Calculations on Al2RhSr (#63) with r2SCAN meta-GGA yield a field gradient Vzz (Sr) of -8.01 ×10²¹ V/m², a field gradient's asymmetry (Sr) of 0.65, a quadrupole coupling size (Sr) of 59.1 MHz, a highest NQR line (Sr) of 9.50 MHz, a field gradient Vzz (Rh) of 7.59 ×10²¹ V/m² and a field gradient's asymmetry (Rh) of 0.01.

With r2SCAN meta-GGA, we obtain for BIrRh (#11) a field gradient Vzz (Rh) of -2.09 ×10²¹ V/m², a field gradient's asymmetry (Rh) of 0.54, a field gradient's asymmetry (B) of 0.01, a quadrupole coupling size (B) of 0.499 MHz and a highest NQR line (B) of 0.249 MHz.

Calculations on double perovskite Ca2FeO6Os (#14) with r2SCAN+U yield a field gradient Vzz (Ca) of -2.19 ×10²¹ V/m², a field gradient's asymmetry (Ca) of 0.15, a quadrupole coupling size (Ca) of 2.16 MHz, a highest NQR line (Ca) of 0.461 MHz, a field gradient Vzz (Fe) of -0.96 ×10²¹ V/m² and a field gradient's asymmetry (Fe) of 0.29.

Calculations on Ca2NSn (#11) with r2SCAN meta-GGA yield a field gradient Vzz (Sn) of -23.2 ×10²¹ V/m², a field gradient's asymmetry (Sn) of 0.56, a field gradient Vzz (N) of 1.45 ×10²¹ V/m², a field gradient's asymmetry (N) of 0.01, a quadrupole coupling size (N) of 0.716 MHz and a highest NQR line (N) of 0.538 MHz.

Calculations on CrS6Sb2 (#12) with r2SCAN+rVV10 yield a field gradient Vzz (Cr) of -0.64 ×10²¹ V/m², a field gradient's asymmetry (Cr) of 0.35, a quadrupole coupling size (Cr) of 2.30 MHz, a highest NQR line (Cr) of 1.18 MHz, a field gradient Vzz (Sb) of -2.87 ×10²¹ V/m² and a field gradient's asymmetry (Sb) of 0.79.

With r2SCAN meta-GGA, we obtain for AgAs2La (#42) a field gradient Vzz (La) of 5.58 ×10²¹ V/m², a field gradient's asymmetry (La) of 0.04, a quadrupole coupling size (La) of 27.8 MHz, a highest NQR line (La) of 5.95 MHz, a field gradient Vzz (Ag) of -0.33 ×10²¹ V/m² and a field gradient's asymmetry (Ag) of 0.33.

Calculations on SrPt2InSb (P21/m) with r2SCAN meta-GGA yield a field gradient Vzz (Sr) of 2.62 ×10²¹ V/m², a field gradient's asymmetry (Sr) of 0.72, a quadrupole coupling size (Sr) of 19.3 MHz, a highest NQR line (Sr) of 3.08 MHz, a field gradient Vzz (In) of -1.34 ×10²¹ V/m² and a field gradient's asymmetry (In) of 0.89.

Calculations on Ga3IrLa2Pt4 (#115) with r2SCAN meta-GGA yield a field gradient Vzz (La) of 3.69 ×10²¹ V/m², a field gradient's asymmetry (La) of 0.58, a quadrupole coupling size (La) of 18.4 MHz and a highest NQR line (La) of 3.80 MHz.